DFT results

## Sc4Au3Ga (R-3m)
r2SCAN results
resistivity times mean free path along worst axis: 16.5 ×10⁻¹⁶ Ω m²

## Zr5Ni2Rh (I4/mcm)
r2SCAN results
resistivity times mean free path along worst axis: 22.8 ×10⁻¹⁶ Ω m²

## BaPdCuIn (R3m)
r2SCAN results
resistivity times mean free path along worst axis: 39.6 ×10⁻¹⁶ Ω m²

## La2FePdSi4 (Amm2)
r2SCAN results
resistivity times mean free path along worst axis: 32.8 ×10⁻¹⁶ Ω m²

## Cu8In3Sn (P3m1)
r2SCAN results
resistivity times mean free path along worst axis: 16.5 ×10⁻¹⁶ Ω m²

## Hf2PtAl3 (P63/mmc)
r2SCAN results
resistivity times mean free path along worst axis: 33.8 ×10⁻¹⁶ Ω m²

## DyPdSb (P63mc)
r2SCAN results
resistivity times mean free path along worst axis: 211 ×10⁻¹⁶ Ω m²

## ScNi3CuB (P6/mmm)
r2SCAN results
resistivity times mean free path along worst axis: 14.9 ×10⁻¹⁶ Ω m²

## Pd9CuBi2 (P4/mmm)
r2SCAN results
resistivity times mean free path along worst axis: 22.0 ×10⁻¹⁶ Ω m²

## Ni5IrGa6 (C2/m)
r2SCAN results
resistivity times mean free path along worst axis: 13.8 ×10⁻¹⁶ Ω m²

## YIrGa4 (Cmcm)
r2SCAN results
resistivity times mean free path along worst axis: 30.5 ×10⁻¹⁶ Ω m²

## WNi9Ga2 (P4/mmm)
r2SCAN results
resistivity times mean free path along worst axis: 58.5 ×10⁻¹⁶ Ω m²

## Be (P63/mmc)
r2SCAN results
resistivity times mean free path along worst axis: 25.4 ×10⁻¹⁶ Ω m²

## Y3Au7Sn3 (P63/m)
r2SCAN results
resistivity times mean free path along worst axis: 23.9 ×10⁻¹⁶ Ω m²

## ZrNiPt6 (C2/m)
r2SCAN results
resistivity times mean free path along worst axis: 17.5 ×10⁻¹⁶ Ω m²
spin polarisation of current: 10 %

## Mg6Rh5Pd (Cmmm)
r2SCAN results
resistivity times mean free path along worst axis: 10.1 ×10⁻¹⁶ Ω m²

## Sc4SiN3 (P63/mmc)
r2SCAN results
resistivity times mean free path along worst axis: 108 ×10⁻¹⁶ Ω m²

## Y3PtAg2 (P-3m1)
r2SCAN results
resistivity times mean free path along worst axis: 17.0 ×10⁻¹⁶ Ω m²

## Ba2GaBi4 (I4/mmm)
r2SCAN+rVV10 results
resistivity times mean free path along worst axis: 83.9 ×10⁻¹⁶ Ω m²

## La3AgAl3 (C2/m)
r2SCAN results
resistivity times mean free path along worst axis: 32.9 ×10⁻¹⁶ Ω m²

## Ba3SrRh2O9 (P-3m1)
r2SCAN results
resistivity times mean free path along worst axis: 174 ×10⁻¹⁶ Ω m²
spin polarisation of current: -100 %

## Mg2Au3Zn (P4/mmm)
r2SCAN results
resistivity times mean free path along worst axis: 12.3 ×10⁻¹⁶ Ω m²

## Mo2IrB2 (P4/mbm)
r2SCAN results
resistivity times mean free path along worst axis: 25.1 ×10⁻¹⁶ Ω m²

## BaLaAl (Cmcm)
r2SCAN results
resistivity times mean free path along worst axis: 359 ×10⁻¹⁶ Ω m²